DFT results

Task: estimate the DFT-HSE06 result for TmPS (space group Pnma) (remark: 4f levels left out).
Answer: computed min. direct gap 0.56 eV

Q: What does DFT-r2SCAN give for a dilute Sn solute in La3Ni3Zn (space group Cmcm) (remark: it replaces Zn)?
A: The ΔH_sol at saturation is 0.66 eV and the volume change is 10.6 Å³ per solute atom.

Q: What does DFT-r2SCAN give for Nb3Ni5Sb5 (space group C2)?
A: The electron effective mass is 1.00 m0.

Task: estimate the r2SCAN+rVV10 result for SnBa4TeI2 (space group P2/m).
Answer: abs. cross section per particle volume (small sphere in water, 400–700 nm) 11 μm²/μm³ and abs. cross section per particle volume (small sphere in water, 700–1350 nm) 5.6 μm²/μm³

Task: estimate the DFT-r2SCAN result for NaAtO3 (space group Pnma).
Answer: formation energy per atom -0.93 eV per atom

Q: What does DFT-PBEsol give for Al2GaB2N5 (space group Imm2)?
A: The bulk modulus B is 249 GPa.

Task: estimate the r2SCAN+rVV10 result for the (100) surface of Na2CuP (space group Cmcm).
Answer: surface energy per unit area 0.54 J/m²

Task: estimate the PBE+D3 result for Cr3Si-type AlNb3.
Answer: V/N 16.9 Å^3/atom

Task: estimate the DFT-r2SCAN result for InCu6Ge (space group Pmm2).
Answer: C44 45.6 GPa, C55 47.8 GPa and C66 55.2 GPa

Q: What does DFT-r2SCAN give for Ag5IrMg6 (space group Immm)?
A: The density of states at the Fermi level with spin-orbit coupling is 0.31 per eV per atom.

Task: estimate the PET-OMat-S (machine-learned potential) result for IrZr (space group P4/mmm).
Answer: GH 28.06 GPa, Young's modulus E in the Hill approximation 80.06 GPa, elastic stiffness constant C11 188.7 GPa, elastic stiffness constant C12 176.1 GPa, elastic stiffness constant C13 165.8 GPa and elastic stiffness constant C33 256.4 GPa

Q: What does r2SCAN+rVV10 and HSE06 give for MnC6N2H4Br2 (space group P2_1)?
A: The highest infrared-active longitudinal optical mode frequency is 3199 cm^-1.